With r2SCAN+U, we obtain for triclinic Ni2CoSbO6 (No. 1) a hole mass (at 4° from a) of 3.3 m_e, a hole mass (at 18° from the normal to the ac plane) of 8.7 m_e and a hole mass (normal to the ab plane) of 24 m_e. With r2SCAN+rVV10, we obtain for Si0.93Mg0.07O0.96N0.64 glass (remark: a learned potential made the glass) a mean Born charge (Mg) of 2.07 e, a mean Born charge (N) of -2.10 e, a mean Born charge (O) of -1.78 e and a mean Born charge (Si) of 3.15 e. Calculations on monoclinic SrPtBr6 (No. 15) with r2SCAN+rVV10 yield a formation energy of -1.13 eV per atom. With r2SCAN, we obtain for tetragonal Ti3CrIr2 (No. 123) a colour CIELAB (L*) of 79, a colour CIELAB (a*) of 0.00, a colour CIELAB (b*) of 2 and a colour CIELAB (C*) of 2. With r2SCAN+D3(BJ)-ATM, we obtain for rhombohedral TiAs2S6 (No. 146) a volume of 23.8 Å³ per atom. With r2SCAN+rVV10, we obtain for monoclinic PdTiSe2 (No. 14) a states at the Fermi level per eV per atom of its element (Pd 4d) of 0.026, a states at the Fermi level per eV per atom of its element (Ti 3d) of 0.11 and a states at the Fermi level per eV per atom of its element (Se 4p) of 0.015. Calculations on monoclinic Rb6InBi3 (No. 11) with r2SCAN+rVV10 yield an energy above hull of 0.0 meV/atom, a cohesive energy of 2.03 eV/atom, a density of 4.80 g/cm³ and a formation energy with spin-orbit coupling of -0.509 eV/atom. With r2SCAN+rVV10, we obtain for Se73Sn15Ge12 glass (remark: a learned potential made the glass) an electronic dielectric constant of 7.56 and a static dielectric constant of 12.6. With r2SCAN, we obtain for orthorhombic BiOF (No. 57) a field gradient Vzz (Bi) of -30.2 ×10²¹ V/m², a field gradient's asymmetry (Bi) of 0.01, a quadrupole coupling size (Bi) of 308 MHz, a highest NQR line (Bi) of 51.3 MHz, a field gradient Vzz (O) of -1.83 ×10²¹ V/m² and a field gradient's asymmetry (O) of 0.47. Calculations on trigonal Ga2Al4O9 (No. 165) with r2SCAN yield a highest phonon frequency of 844 cm-1, a highest longitudinal phonon frequency at gamma of 844 cm-1, a mean phonon frequency of 462 cm-1, a Debye temperature of the mean phonon frequency of 886 K, a widest phonon gap of 0 cm-1 and a zero point energy of 85.8 meV/atom. With r2SCAN, we obtain for orthorhombic Zr2Co2Pb (No. 65) a volume of 18.3 Å³ per atom. With r2SCAN, we obtain for tetragonal ZrTiInAl (No. 99) a colour CIELAB (L*) of 74, a colour CIELAB (a*) of 1, a colour CIELAB (b*) of 0.00 and a colour CIELAB (C*) of 1. With r2SCAN+U, we obtain for monoclinic BaFe2(P2O7)2 (No. 15) an electron effective mass of 8.20 electron masses. With PBEsol, we obtain for Mg3ZnO4 (R-3m) a lowest optical phonon at the zone centre (negative if imaginary) of 125.1 cm⁻¹, a mean lattice thermal conductivity at 300 K of 11.22 W/(m K), a lattice thermal conductivity across the c axis at 300 K of 14.00 W/(m K), a lattice thermal conductivity along the c axis at 300 K of 5.665 W/(m K) and a mean lattice thermal conductivity at 300 K with a single isotope of each element of 11.69 W/(m K). With r2SCAN, we obtain for SrAs2O6 (P63/mcm) (at 600 K) a cubic forces at classical thermal displacements percent of harmonic of 16, a four phonon percent of heat carrying phonons scattering of 6 and a tunnelling percent of conductivity of 7. With r2SCAN, we obtain for Y3C2Sb (P63/mmc) an interband ε2 (0.5 eV) of 21, an interband ε2 (0.75 eV) of 15, an interband ε2 (1 eV) of 9.7, an interband ε2 (1.25 eV) of 8.3, an interband ε2 (1.5 eV) of 8.2 and an interband ε2 (2 eV) of 13. With r2SCAN+rVV10 with HSE06 band edges, we obtain for the chalcopyrite CaGeN2(001)/orthorhombic CoAsS(010) interface a valence offset (film less substrate) of -0.633 eV and a conduction offset (film less substrate) of 1.59 eV. Calculations on CsBa2Cr2F11 (I4/mmm) with r2SCAN + spin-orbit coupling yield an orbital moments (spins along c, Cr) of -0.024 μB and an orbital moments (spins along a, Cr) of -0.025 μB. Calculations on orthorhombic MgCoGa3 (No. 62) with r2SCAN yield an absorption of a small sphere in water (400 to 700 nm) of 12 μm²/μm³ and an absorption of a small sphere in water (700 to 1350 nm) of 4.5 μm²/μm³. Calculations on hexagonal BaFe4O7 (No. 176) with r2SCAN+U yield a highest phonon frequency of 808 cm-1, a mean phonon frequency of 338 cm-1, a Debye temperature of the mean phonon frequency of 649 K, a widest phonon gap of 80 cm-1, a zero point energy of 62.9 meV/atom and an isochoric specific heat at 298 K of 0.496 J/(g K). Calculations on orthorhombic SrMn3HfN5 (No. 63) with r2SCAN yield a states at Fermi level of 0.174 per eV per atom. With r2SCAN, we obtain for tetragonal Rb2TlCl5 (No. 107) a hole mass (harmonic mean over directions) of 1.922 m_e and a median energy of the optical transitions of 9.034 eV. Calculations on the (001) surface of ThAsTe (P4/nmm) with r2SCAN yield a surface energy of 0.26 J/m². Calculations on orthorhombic W3Rh5 (No. 38) (at 4.5 GPa) with r2SCAN yield a density of states within about 0.2 eV of the Fermi level of 0.753 states/eV per atom.